DFT results

Task: estimate the HSE06+SOC result for conduction-band electrons in NASICON-type KSn2(PO4)3.
Answer: thermoelectric power at 600 K and a carrier density of 1e+18 cm⁻³ -501 μV K⁻¹, thermoelectric power at 600 K and a carrier density of 1e+19 cm⁻³ -305 μV K⁻¹ and thermoelectric power at 600 K and a carrier density of 1e+20 cm⁻³ -130 μV K⁻¹

Q: What does HSE06+SOC give for conduction-band electrons in monoclinic tungsten trioxide (space group P2_1/c, No. 14)?
A: The thermoelectric power at 600 K and a carrier density of 1e+18 cm⁻³ is -602 μV K⁻¹, the thermoelectric power at 600 K and a carrier density of 1e+19 cm⁻³ is -405 μV K⁻¹, the thermoelectric power at 600 K and a carrier density of 1e+20 cm⁻³ is -212 μV K⁻¹ and the thermoelectric power at 600 K and a carrier density of 1e+21 cm⁻³ is -54 μV K⁻¹.

Q: What does HSE06+SOC give for conduction-band electrons in ZnIn2SeS3 (space group P2/m, No. 10)?
A: The thermoelectric power at 600 K and a carrier density of 1e+18 cm⁻³ is -379 μV K⁻¹, the thermoelectric power at 600 K and a carrier density of 1e+19 cm⁻³ is -197 μV K⁻¹ and the thermoelectric power at 600 K and a carrier density of 1e+20 cm⁻³ is -106 μV K⁻¹.

Q: What does r²SCAN+SOC give for conduction-band electrons in MgSnAsP (space group I2_12_12_1, No. 24)?
A: The thermoelectric power at 600 K and a carrier density of 1e+18 cm⁻³ is -347 μV K⁻¹, the thermoelectric power at 600 K and a carrier density of 1e+19 cm⁻³ is -177 μV K⁻¹, the thermoelectric power at 600 K and a carrier density of 1e+20 cm⁻³ is -140 μV K⁻¹ and the thermoelectric power at 600 K and a carrier density of 1e+21 cm⁻³ is -105 μV K⁻¹.

Q: What does r²SCAN+SOC give for holes in La5B4N9 (space group Pbcm)?
A: The thermoelectric power at 600 K and a carrier density of 1e+18 cm⁻³ is 685 μV K⁻¹, the thermoelectric power at 600 K and a carrier density of 1e+19 cm⁻³ is 486 μV K⁻¹, the thermoelectric power at 600 K and a carrier density of 1e+20 cm⁻³ is 290 μV K⁻¹ and the thermoelectric power at 600 K and a carrier density of 1e+21 cm⁻³ is 102 μV K⁻¹.

Q: What does r²SCAN+SOC give for conduction-band electrons in BiInO3 (bismuth indate) (space group Pcca, No. 54)?
A: The thermoelectric power at 600 K and a carrier density of 1e+18 cm⁻³ is -448 μV K⁻¹, the thermoelectric power at 600 K and a carrier density of 1e+19 cm⁻³ is -255 μV K⁻¹ and the thermoelectric power at 600 K and a carrier density of 1e+20 cm⁻³ is -95 μV K⁻¹.

Q: What does r²SCAN+SOC give for conduction-band electrons in Ta-Mn-Co-Al compound TaMnCoAl (space group F-43m, No. 216) (remark: The undoped crystal's own electrons and holes change the coefficient by 10 μV/K or more up to 10¹⁹ per cm³ at 600 K and up to 10²⁰ at 900 K, and the second set's often at heavier doping and lower temperature too. Those values, of which some even have their sign reversed, hang on the gap, and on giving electrons and holes the same relaxation time. HSE06 gives these bands a gap of 1.33 eV)?
A: The thermoelectric power at 600 K and a carrier density of 1e+18 cm⁻³ is 53 μV K⁻¹, the thermoelectric power at 600 K and a carrier density of 1e+19 cm⁻³ is -300 μV K⁻¹, the thermoelectric power at 600 K and a carrier density of 1e+20 cm⁻³ is -426 μV K⁻¹ and the thermoelectric power at 600 K and a carrier density of 1e+21 cm⁻³ is -248 μV K⁻¹.

Q: What does HSE06+SOC give for conduction-band electrons in V2O5 (vanadium pentoxide) (space group P2_1/c, No. 14)?
A: The thermoelectric power at 600 K and a carrier density of 1e+18 cm⁻³ is -668 μV K⁻¹, the thermoelectric power at 600 K and a carrier density of 1e+19 cm⁻³ is -471 μV K⁻¹, the thermoelectric power at 600 K and a carrier density of 1e+20 cm⁻³ is -282 μV K⁻¹ and the thermoelectric power at 600 K and a carrier density of 1e+21 cm⁻³ is -129 μV K⁻¹.

Q: What does r²SCAN+SOC give for conduction-band electrons in InGeTe3 (space group R-3, No. 148) (remark: The undoped crystal's own electrons and holes change the coefficient by 10 μV/K or more up to 10¹⁹ per cm³ at 900 K, and the second set's often at heavier doping and lower temperature too. Those values hang on the gap, and on giving electrons and holes the same relaxation time. r2SCAN usually makes a gap too narrow. HSE06 gives these bands a gap of 0.95 eV)?
A: The thermoelectric power at 600 K and a carrier density of 1e+18 cm⁻³ is -599 μV K⁻¹, the thermoelectric power at 600 K and a carrier density of 1e+19 cm⁻³ is -406 μV K⁻¹, the thermoelectric power at 600 K and a carrier density of 1e+20 cm⁻³ is -218 μV K⁻¹ and the thermoelectric power at 600 K and a carrier density of 1e+21 cm⁻³ is -65 μV K⁻¹.

Task: estimate the HSE06+SOC result for holes in Ba4Se3S (space group R-3m).
Answer: thermoelectric power at 600 K and a carrier density of 1e+18 cm⁻³ 645 μV K⁻¹, thermoelectric power at 600 K and a carrier density of 1e+19 cm⁻³ 448 μV K⁻¹, thermoelectric power at 600 K and a carrier density of 1e+20 cm⁻³ 259 μV K⁻¹ and thermoelectric power at 600 K and a carrier density of 1e+21 cm⁻³ 117 μV K⁻¹

Task: estimate the r²SCAN+SOC result for hole carriers in Cu2HgSnSe3S (space group Cm, No. 8) (remark: The undoped crystal's own electrons and holes change the coefficient by 10 μV/K or more up to 10¹⁹ per cm³ at 300 K, up to 10²⁰ at 600 K and up to 10²⁰ at 900 K, and the second set's often at heavier doping and lower temperature too. Those values, of which some even have their sign reversed, hang on the gap, and on giving electrons and holes the same relaxation time. r2SCAN can close a real gap. HSE06 gives these bands a gap of 0.40 eV).
Answer: thermoelectric power at 600 K and a carrier density of 1e+18 cm⁻³ -48 μV K⁻¹, thermoelectric power at 600 K and a carrier density of 1e+19 cm⁻³ -2 μV K⁻¹, thermoelectric power at 600 K and a carrier density of 1e+20 cm⁻³ 209 μV K⁻¹ and thermoelectric power at 600 K and a carrier density of 1e+21 cm⁻³ 115 μV K⁻¹

Task: estimate the HSE06+SOC result for hole carriers in CaZnAsF (space group P4/nmm, No. 129).
Answer: thermoelectric power at 600 K and a carrier density of 1e+18 cm⁻³ 686 μV K⁻¹, thermoelectric power at 600 K and a carrier density of 1e+19 cm⁻³ 488 μV K⁻¹, thermoelectric power at 600 K and a carrier density of 1e+20 cm⁻³ 294 μV K⁻¹ and thermoelectric power at 600 K and a carrier density of 1e+21 cm⁻³ 108 μV K⁻¹

Q: What does HSE06+SOC give for hole carriers in Sn5Se7 (tin selenide) (space group C2/m, No. 12)?
A: The thermoelectric power at 600 K and a carrier density of 1e+20 cm⁻³ is 12 μV K⁻¹ and the thermoelectric power at 600 K and a carrier density of 1e+21 cm⁻³ is 24 μV K⁻¹.

Task: estimate the HSE06 result for conduction-band electrons in Sm2(CN2)3 (space group C2/m, No. 12).
Answer: thermoelectric power at 600 K and a carrier density of 1e+18 cm⁻³ -657 μV K⁻¹, thermoelectric power at 600 K and a carrier density of 1e+19 cm⁻³ -459 μV K⁻¹, thermoelectric power at 600 K and a carrier density of 1e+20 cm⁻³ -261 μV K⁻¹ and thermoelectric power at 600 K and a carrier density of 1e+21 cm⁻³ -73 μV K⁻¹

Task: estimate the HSE06+SOC result for electrons in xenotime YPO4 (space group I41/amd).
Answer: thermoelectric power at 600 K and a carrier density of 1e+18 cm⁻³ -766 μV K⁻¹, thermoelectric power at 600 K and a carrier density of 1e+19 cm⁻³ -568 μV K⁻¹, thermoelectric power at 600 K and a carrier density of 1e+20 cm⁻³ -370 μV K⁻¹ and thermoelectric power at 600 K and a carrier density of 1e+21 cm⁻³ -183 μV K⁻¹

Q: What does HSE06+SOC give for conduction-band electrons in CsCuZrSe3 (cesium copper zirconium selenide) (space group Cmcm, No. 63)?
A: The thermoelectric power at 600 K and a carrier density of 1e+18 cm⁻³ is -672 μV K⁻¹, the thermoelectric power at 600 K and a carrier density of 1e+19 cm⁻³ is -474 μV K⁻¹, the thermoelectric power at 600 K and a carrier density of 1e+20 cm⁻³ is -277 μV K⁻¹ and the thermoelectric power at 600 K and a carrier density of 1e+21 cm⁻³ is -83 μV K⁻¹.